Simulation summary

tetragonal RbCdCl₂F (P4/mmm) | r²SCAN+rVV10 | Cd–F nearest-neighbor distance: 2.17 Å | Cd–Cl nearest-neighbor distance: 2.62 Å | Rb–Cl nearest-neighbor distance: 3.40 Å
rhombohedral LaY₂ScSe₆ (R3) | r²SCAN+rVV10 | Sc–Se nearest-neighbor distance: 2.72 Å | Y–Se nearest-neighbor distance: 2.79 Å | La–Se nearest-neighbor distance: 2.93 Å
orthorhombic Sr₃Pt₂Al₂ (Pbcm) | r2SCAN meta-GGA | Pt–Al nearest-neighbor distance: 2.57 Å | Sr–Pt nearest-neighbor distance: 3.10 Å | Sr–Al nearest-neighbor distance: 3.12 Å
rhombohedral Rb₄KCe₃Se₈ (R3̄m) | r²SCAN+rVV10 | Ce–Se nearest-neighbor distance: 2.89 Å | K–Se nearest-neighbor distance: 3.15 Å | Rb–Se nearest-neighbor distance: 3.31 Å
orthorhombic Ba₂La₂Co₄O₁₁ (Pmmm) | r2SCAN meta-GGA | Co–O nearest-neighbor distance: 1.84 Å | La–O nearest-neighbor distance: 2.57 Å | Ba–O nearest-neighbor distance: 2.79 Å
orthorhombic NbPd₆Ag₅ (Cmmm) | r2SCAN meta-GGA | Nb–Pd nearest-neighbor distance: 2.72 Å | Pd–Ag nearest-neighbor distance: 2.75 Å
cubic SrMn₃Cr₄O₁₂ (Im3̄) | r²SCAN+U | Mn–O nearest-neighbor distance: 1.92 Å | Cr–O nearest-neighbor distance: 1.97 Å | Sr–O nearest-neighbor distance: 2.65 Å
monoclinic Ba₃Mg₂Zn₄ (C2/m) | r2SCAN meta-GGA | Zn–Zn nearest-neighbor distance: 2.72 Å | Mg–Zn nearest-neighbor distance: 2.81 Å | Ba–Zn nearest-neighbor distance: 3.20 Å
monoclinic PdAu₂Bi₆ (P2₁/c) | r²SCAN+rVV10 | Pd–Bi nearest-neighbor distance: 2.79 Å | Au–Bi nearest-neighbor distance: 2.88 Å
orthorhombic Rb₄P₂₁I (Cmcm) | r²SCAN+rVV10 | P–P nearest-neighbor distance: 2.14 Å | Rb–P nearest-neighbor distance: 3.31 Å | Rb–I nearest-neighbor distance: 3.73 Å
monoclinic Sr₃GaSb₃ (P2₁/c) | r²SCAN+rVV10 | Ga–Sb nearest-neighbor distance: 2.65 Å | Sr–Ga nearest-neighbor distance: 3.17 Å | Sr–Sb nearest-neighbor distance: 3.22 Å
tetragonal HfTiPd₄Zn₂ (P4/mmm) | r2SCAN meta-GGA | Pd–Zn nearest-neighbor distance: 2.68 Å | Ti–Pd nearest-neighbor distance: 2.68 Å | Hf–Pd nearest-neighbor distance: 2.75 Å
Na2As3 (Fmmm) | r2SCAN meta-GGA | As–As nearest-neighbor distance: 2.40 Å | Na–As nearest-neighbor distance: 3.17 Å
Zn2WO4 (C2/c) | r²SCAN+U | W–O nearest-neighbor distance: 1.78 Å | Zn–O nearest-neighbor distance: 1.99 Å
GdY2Mg3Ru2Pt (Amm2) | r2SCAN meta-GGA | Mg–Pt nearest-neighbor distance: 2.69 Å | Mg–Ru nearest-neighbor distance: 2.80 Å | Gd–Ru nearest-neighbor distance: 2.97 Å | Y–Ru nearest-neighbor distance: 2.98 Å
orthorhombic VCrAs₂ (Pmc2₁) | r2SCAN meta-GGA | V–As nearest-neighbor distance: 2.49 Å | Cr–As nearest-neighbor distance: 2.52 Å